Calculated properties

Calculations on the H interstitial (Hᵢ) in huntite-type YAl₃B₄O₁₂ with HSE yield a trap level Et − Ev (+/−) of 4.14 eV and a trap depth Ec − Et (+/−) of 3.23 eV.
Calculations on Zr incorporated on the Sc sublattice (ZrSc) in Sc₂ZnS₄ thiospinel with r2SCAN with HSE06 band edges yield a trap level Et − Ev (+/0) of 1.55 eV and a trap depth Ec − Et (+/0) of 0.02 eV.
With r2SCAN with HSE06 band edges, we obtain for antisite In on the Cu sublattice (InCu) in In₂AuCuS₄ in No. 42 (remark: further charges may be stable) a trap level Et − Ev (2+/+) of 1.66 eV, a trap depth Ec − Et (2+/+) of 0.10 eV, a trap level Et − Ev (+/0) of 1.70 eV and a trap depth Ec − Et (+/0) of 0.06 eV.
Calculations on a Ca vacancy (VCa) in ordered Sr₀.₅Ca₀.₅Se in No. 129 with r2SCAN+rVV10 with HSE06 band edges yield a trap level Et − Ev (−/2−) of 1.03 eV and a trap depth Ec − Et (−/2−) of 1.96 eV.
With r2SCAN with HSE06 band edges, we obtain for a F interstitial (Fᵢ) in AgBaSF in No. 129 (remark: further charges may be stable) a trap level Et − Ev (0/−) of 0.80 eV and a trap depth Ec − Et (0/−) of 1.73 eV.
With PBE0, we obtain for a Hf–Hf defect pair (HfSi–HfSi) in β-Si₃N₄ (remark: some electrons of Hf_Si–Hf_Si(-3) may be the host's own) a trap level Et − Ev (2−/3−) of 6.01 eV.
Calculations on antisite Al on the Ca sublattice (AlCa) in Al₄CaS₇ in No. 31 with DD-RSH-CAM yield a trap level Et − Ev (+/0) of 2.80 eV, a trap depth Ec − Et (+/0) of 2.70 eV, a trap level Et − Ev (0/−) of 3.56 eV and a trap depth Ec − Et (0/−) of 1.94 eV.
Calculations on an Y interstitial (Yᵢ) in Y₂O₂Te in No. 139 with r2SCAN with HSE06 band edges (remark: further charges may be stable) yield a trap level Et − Ev (3+/2+) of 0.76 eV, a trap depth Ec − Et (3+/2+) of 0.90 eV and a trap level Et − Ev (2+/+) of 1.45 eV.
With r2SCAN with HSE06 band edges, we obtain for an O vacancy (VO) in ZnY₂O₄ in No. 12 (crystallographic site 4i, (x, y, z) = (0.08, 0, 0.65)) (remark: further charges may be stable) a trap level Et − Ev (2+/+) of 3.59 eV, a trap depth Ec − Et (2+/+) of 1.04 eV, a trap level Et − Ev (+/0) of 4.16 eV and a trap depth Ec − Et (+/0) of 0.47 eV.
Calculations on a Zn vacancy (VZn) in Zn₃TeSe₂ in No. 9 (Wyck. 4a, frac. coords. 0.02 0.24 0.5) with HSE yield a trap level Et − Ev (2+/0) of 0.16 eV, a trap depth Ec − Et (2+/0) of 2.11 eV, a trap level Et − Ev (0/2−) of 0.55 eV and a trap depth Ec − Et (0/2−) of 1.72 eV.
With DD-RSH-CAM, we obtain for F incorporated on the Se sublattice (FSe) in Li₈N₂Se in No. 109 a trap level Et − Ev (+/0) of 2.22 eV, a trap depth Ec − Et (+/0) of 1.51 eV, a trap level Et − Ev (0/−) of 3.06 eV and a trap depth Ec − Et (0/−) of 0.67 eV.
With HSE, we obtain for B on Ge's site next to N on Ge's site in diamond-cubic Ge in Fd-3m a trap level Et − Ev (0/−) of 0.59 eV, a trap depth Ec − Et (0/−) of 0.16 eV, a trap level Et − Ev (−/3−) of 0.68 eV, a trap depth Ec − Et (−/3−) of 0.07 eV, a trap level Et − Ev (3−/4−) of 0.72 eV and a trap depth Ec − Et (3−/4−) of 0.03 eV.
With HSE, we obtain for an Al–Ca defect pair (AlY–CaY) in cubic Y₂O₃ in No. 206 (remark: the host may rearrange around Al_Y–Ca_Y(+1)) a trap level Et − Ev (+/0) of 0.95 eV and a trap depth Ec − Et (+/0) of 4.71 eV.
With r2SCAN with HSE06 band edges, we obtain for Cr incorporated on the Mg sublattice (CrMg) in MgSeO₄ in No. 63 (remark: further charges may be stable) a trap level Et − Ev (2−/4−) of 4.99 eV.
Calculations on Ta on Al's site in amorphous Al2O3 (mean over sites) with HSE (remark: this method failed its lab check; a learned potential made the glass) yield a trap level Et − Ev (+/−) of 4.38 eV and a trap depth Ec − Et (+/−) of 1.08 eV.
With HSE, we obtain for N incorporated on the Se sublattice (NSe) in ScSbSe₃ in No. 11 (atomic position 2e: 0.78, 0.25, 0.51) a trap level Et − Ev (0/−) of 0.03 eV and a trap depth Ec − Et (0/−) of 1.10 eV.
With r2SCAN with HSE06 band edges, we obtain for a Ba vacancy (VBa) in Zr₃Ba₄O₁₀ in No. 139 (atomic position 4e: 0, 0, 0.3) (remark: further charges may be stable) a trap level Et − Ev (2+/−) of 0.30 eV, a trap depth Ec − Et (2+/−) of 4.38 eV, a trap level Et − Ev (−/2−) of 0.86 eV and a trap depth Ec − Et (−/2−) of 3.83 eV.
Calculations on an Al–N defect pair (AlSi–NO) in ZrSiO₄ in No. 141 with HSE yield a trap level Et − Ev (−/2−) of 3.11 eV and a trap depth Ec − Et (−/2−) of 3.34 eV.
Calculations on an In vacancy (VIn) in ordered In₀.₈₇₅Al₀.₁₂₅P in No. 216 (Wyck. 4a, frac. coords. 0 0 0) with HSE (remark: further charges may be stable) yield a trap level Et − Ev (+/3−) of 1.29 eV and a trap depth Ec − Et (+/3−) of 0.41 eV.
Calculations on F on S's site in Ag3NbSe2S2 in Cmm2 with r2SCAN+rVV10 with HSE06 band edges yield a trap level Et − Ev (+/0) of 1.19 eV, a trap depth Ec − Et (+/0) of 1.09 eV, a trap level Et − Ev (0/−) of 1.58 eV and a trap depth Ec − Et (0/−) of 0.70 eV.
With HSE, we obtain for Al incorporated on the Sn sublattice (AlSn) in WSnCu₆Se₈ in No. 216 a trap level Et − Ev (0/−) of 0.14 eV and a trap depth Ec − Et (0/−) of 0.91 eV.
With DD-RSH-CAM, we obtain for an O vacancy (VO) in ZnTiB₂O₆ in No. 14 (atomic position 4e: 0.06, 0.67, 0.9) (remark: further charges may be stable) a trap level Et − Ev (2+/+) of 3.61 eV and a trap level Et − Ev (+/0) of 5.31 eV.
With r2SCAN with HSE06 band edges, we obtain for a Mg interstitial (Mgᵢ) in ordered Mg₀.₅Zn₀.₅O in No. 166 (remark: further charges may be stable) a trap level Et − Ev (2+/+) of 4.40 eV, a trap depth Ec − Et (2+/+) of 0.07 eV and a trap depth Ec − Et (+/0) of 0.02 eV.
With DD-RSH-CAM, we obtain for S vacancy in Mg5Se4S in Immm (remark: further charges may be stable) a trap level Et − Ev (2+/+) of 2.30 eV, a trap depth Ec − Et (2+/+) of 0.84 eV, a trap level Et − Ev (+/0) of 2.49 eV and a trap depth Ec − Et (+/0) of 0.66 eV.
Calculations on vanadium incorporated on the Zn sublattice in Zn₂OS in No. 122 with HSE yield a trap level Et − Ev (2+/+) of 0.52 eV, a trap depth Ec − Et (2+/+) of 2.03 eV, a trap level Et − Ev (+/0) of 2.44 eV and a trap depth Ec − Et (+/0) of 0.12 eV.
With HSE, we obtain for Gd incorporated on the W sublattice (GdW) in monoclinic WO₃ in No. 14 (atomic position 4e: 0.03, 0.03, 0.28) (remark: 4f levels left out) a trap level Et − Ev (+/0) of 1.08 eV and a trap depth Ec − Et (+/0) of 1.82 eV.
Calculations on Cu incorporated on the Mg sublattice (CuMg) in MgLi₂Si in No. 215 (Wyck. 3c, x/a = 0, y/b = 0.5, z/c = 0.5) with r2SCAN with HSE06 band edges yield a trap level Et − Ev (0/−) of 0.01 eV and a trap depth Ec − Et (0/−) of 0.49 eV.
With HSE, we obtain for Li incorporated on the Zn sublattice (LiZn) in Sn₂ZnO₅ in No. 63 a trap level Et − Ev (+/−) of 0.92 eV and a trap depth Ec − Et (+/−) of 1.82 eV.
Calculations on Sn incorporated on the Bi sublattice (SnBi) in W₂CuBiO₈ in No. 2 with HSE yield a trap level Et − Ev (+/−) of 0.91 eV and a trap depth Ec − Et (+/−) of 1.44 eV.
Calculations on Cl incorporated on the O sublattice (ClO) in C₁₀H₆N₂O₄ in No. 2 (crystallographic site 2i, (x, y, z) = (0.29, 0.43, 0.92)) with r2SCAN+rVV10 with HSE06 band edges yield a trap level Et − Ev (+/0) of 0.66 eV, a trap depth Ec − Et (+/0) of 2.18 eV, a trap level Et − Ev (0/−) of 2.74 eV and a trap depth Ec − Et (0/−) of 0.10 eV.
With r2SCAN with HSE06 band edges, we obtain for S on N's site in La3BO3N2 in Pnma (site 4c at 0.23 0.25 0.53) (remark: further charges may be stable) a trap level Et − Ev (+/0) of 2.13 eV and a trap depth Ec − Et (+/0) of 0.02 eV.
With HSE, we obtain for a Sn vacancy (VSn) in SnCdLi₂S₄ in No. 31 (remark: further charges may be stable) a trap level Et − Ev (2+/0) of 1.68 eV, a trap depth Ec − Et (2+/0) of 1.39 eV, a trap level Et − Ev (0/2−) of 2.55 eV and a trap depth Ec − Et (0/2−) of 0.52 eV.